First-principles data

[r²SCAN with hybrid band edges] Si0.8Ta0.2O2.1/InAs (remark: a learned potential made the glass; this method failed its lab check): electron barrier = 4.225 eV, hole barrier = 3.783 eV
[r²SCAN+rVV10 with HSE06 band edges] L12 PaIr3(110)/tetragonal InGaAs2(100) [zincblende (110)] interface (remark: this method failed a lab check: a barrier's change between two metals on one substrate): electron barrier = -0.21 eV, hole barrier = 0.77 eV
[r²SCAN+rVV10 with HSE06 band edges] Fe2P-type Pd2Si(10-10)/monoclinic LuNbO4(110) interface (remark: this method failed a lab check: a barrier's change between two metals on one substrate): electron barrier = 1.89 eV, hole barrier = 3.31 eV
[r²SCAN+rVV10 with HSE06 band edges] I4/mmm In(101) on F-43m BAs(111)B (remark: this method failed a lab check: a barrier's change between two metals on one substrate): electron barrier = 1.53 eV, hole barrier = 0.229 eV
[r²SCAN+rVV10 with HSE06 band edges] hexagonal VB2(10-11)/hexagonal Li3As(10-10) interface (remark: this method failed a lab check: a barrier's change between two metals on one substrate): electron barrier = -0.04 eV, hole barrier = 1.12 eV
[r²SCAN with HSE06 band edges] film of Sr on BeTe(001) (remark: this method failed a lab check: a barrier's change between two contacts on one III–V crystal; this method failed a lab check: a barrier's change between two nitrides or other such compounds on Si or Ge): electron barrier = 0.95 eV, hole barrier = 1.46 eV
[r²SCAN+rVV10 with HSE06 band edges] P-62m Pd2Si(11-21) on P-3m1 La2O3(01-11) (remark: this method failed a lab check: a barrier's change between two metals on one substrate): electron barrier = 2.48 eV, hole barrier = 2.80 eV
[r²SCAN+rVV10 with HSE06 band edges] hexagonal Zr(0001)/rhombohedral CdCN2(01-12) interface (remark: this method failed a lab check: a barrier's change between two metals on one substrate): electron barrier = 1.27 eV, hole barrier = 2.33 eV
[r²SCAN+rVV10 with HSE06 band edges] orthorhombic Pd2B(010)/tetragonal InGaSb2(112) [zincblende (110)] interface (remark: this method failed a lab check: a barrier's change between two metals on one substrate): electron barrier = 0.0220 eV, hole barrier = 0.0904 eV
[r²SCAN with HSE06 band edges] Ti on BeTe(110) (remark: this method failed a lab check: a barrier's change between two contacts on one III–V crystal; this method failed a lab check: a barrier's change between two nitrides or other such compounds on Si or Ge): electron barrier = 1.36 eV, hole barrier = 1.05 eV
[r²SCAN+rVV10 with HSE06 band edges] tetragonal BaNb7O9(001)/monoclinic Ga2O3(100) interface (remark: this method failed a lab check: a barrier's change between two metals on one substrate): electron barrier = 0.11 eV, hole barrier = 4.06 eV
[r²SCAN with HSE06 band edges] CoSi on Cd2SeTe(110) (remark: this method failed a lab check: a barrier's change between two contacts on one III–V crystal; this method failed a lab check: a barrier's change between two nitrides or other such compounds on Si or Ge): electron barrier = -0.297 eV, hole barrier = 1.39 eV
[r²SCAN with HSE06 band edges] film of Cr3Si on AlGaSb2(001) (remark: this method failed a lab check: a barrier's change between two contacts on one III–V crystal; this method failed a lab check: a barrier's change between two nitrides or other such compounds on Si or Ge): electron barrier = 0.11 eV, hole barrier = 0.74 eV
[r²SCAN+rVV10 with HSE06 band edges] monolayer SnSe on TiSe2 (remark: this method failed a lab check: a barrier's change between two contacts, against spectra): electron barrier = 1.53 eV, hole barrier = 0.0189 eV
[r²SCAN+rVV10 with HSE06 band edges] cubic CoSi(110)/trigonal BaMg2Bi2(0001) interface (remark: this method failed a lab check: a barrier's change between two metals on one substrate): electron barrier = 0.44 eV
[HSE06 hybrid DFT] interfacial Nb_Ni in NiSi(010)/Si(001), sheet concentration of 1.69×10¹⁴ atoms/cm² (remark: a lone dopant may differ; an idealized interface; the same calculation in r2SCAN failed its lab check): electron barrier = 0.73 eV, hole barrier = 0.42 eV